- AgPt5Ge (P4/mmm, tetragonal): r²SCAN unscreened free-electron (Drude) plasma energy 5.91 eV, minimum Drude plasma frequency over polarization directions 5.66 eV, lowest plasmon energy 22.67 eV, plasmonic quality factor −ε_1/ε_2 at 633 nm 0.61, solar energy absorption of an opaque layer 30 %, visible light transmission (VLT) through a 10 nm film 23 %
- In5As3SO2 (Pmm2, orthorhombic): r²SCAN+rVV10 cell volume per atom 26 Å³/atom
- BaP2S6 (C2/c, monoclinic): r²SCAN+rVV10 pressure derivative of the band gap -14.3 meV/GPa, calculated hydrostatic deformation potential of the gap (dE_g/dlnV) 0.37 eV, incompressibility K 26.0 GPa
- NbCoSrO5 (C2/c, monoclinic): r²SCAN+U (remark: has imaginary modes) softest phonon mode frequency (negative if unstable) -96 cm⁻¹, maximum phonon frequency 871 cm⁻¹
- Ni5SbAs (P4/mmm, tetragonal): r²SCAN calculated E_g 0.0 eV
- AlCrW (Pnma, orthorhombic): r²SCAN largest sphere-integrated spin magnetic moment 1.71 Bohr magnetons, relative energy of the lowest-lying non-altermagnetic spin structure (lowest altermagnet taken as zero) -208 meV per magnetic atom
- Zn4Rh5Ti (P4/mmm, tetragonal): r²SCAN bulk modulus B_0 199 GPa
- AlIn3Rh4 (P4/mmm, tetragonal): r²SCAN Fermi-level DOS projected onto Rh 4d orbitals (per eV per Rh atom) 0.36, Fermi-level DOS projected onto In 5s orbitals (per eV per In atom) 0.016, Fermi-level DOS projected onto In 5p orbitals (per eV per In atom) 0.15, Fermi-level DOS projected onto Al 3p orbitals (per eV per Al atom) 0.13
- Ag2RuLa4 (C2/m, monoclinic): r²SCAN spectral width of the hyperbolic regime 0.00 eV, absorptive part ε_2 of the interband dielectric function averaged from 800 to 2500 nm 36
- InNbB2O6 (Pmn21): r²SCAN band center of the strongest IR absorption 1323 cm⁻¹, absolute infrared intensity of the most intense band 3654 km/mol, total IR intensity 14886 km/mol, wavenumber of the highest-lying longitudinal polar phonon 1521 cm⁻¹
- Ba8RhPd2Pt (Cmmm): r²SCAN plasma frequency 1.81 eV, r.m.s. Fermi speed 3.55 ×10⁵ m/s, resistivity–mean free path product (ρλ) 56.1 ×10⁻¹⁶ Ω m², lowest free-carrier plasma energy 1.73 eV, maximum Drude plasma frequency 1.89 eV, product of resistivity and electron mean free path along the most favourable axis 50.5 ×10⁻¹⁶ Ω m²
- MoWB2 (Pmc21, orthorhombic): r²SCAN absorptive part ε_2 of the interband dielectric function averaged from 800 to 2500 nm 51